crystal, space group, theory, result
Fe2Al3Ga, "C2, No. 5", DFT (PBEsol), conventional cell volume 152.5 Å³; number of formula units Z 2
HfTi3C2As2, P3m1, MACE-MPA-0 (machine-learned potential), unit cell volume 111.2 Å³; number of atoms in the cell 8
LiTa2B6, "P6/mmm, No. 191", r2SCAN meta-GGA, cell volume V 79.47 Å³; number of atoms in the cell 9
HfMo, "Cmme, No. 67", optPBE-vdW, unit cell volume 150.4 Å³; number of atoms in the cell 8
Mn2TlAsTe, "Ama2, No. 40", r2SCAN+rVV10, unit-cell volume (20 atoms) 537.4 Å³; volume per atom 26.87 Å³
Pd2TeSe6, P-31m, PET-MAD-S 1.6 (machine-learned potential), volume of the conventional unit cell 196.5 Å³; number of formula units Z 1
Mg4NdNi, Cmmm, DFT (PBE), unit cell volume 1070 Å³; number of formula units Z 8; volume per atom 22.29 Å³
Ir (iridium), "Im-3m, No. 229", DFT (PBE), volume of the conventional unit cell 30.22 Å³; number of atoms in the cell 2
ordered W0.5Mo0.5Si2, "P2, No. 3", LAK, volume of the conventional unit cell (18 atoms) 242.1 Å³
In5NSb4, "I-4, No. 82", AM05, unit cell volume (20 atoms) 593.8 Å³
Hf2AlN3, "Immm, No. 71", HISS, volume of the conventional unit cell 126.3 Å³; number of formula units Z 2
RuAuAl2, "P4/mmm, No. 123", r2SCAN meta-GGA, unit cell volume 57.52 Å³; number of atoms in the cell 4